Computed values

| Crystal | Symmetry | Functional | Unit cell volume [Å³] | Number of atoms in the cell |
|---|---|---|---|---|
| trigonal Zn3PtRh2 | P-3m1 | DFT (r2SCAN) | 162.1 | 12 |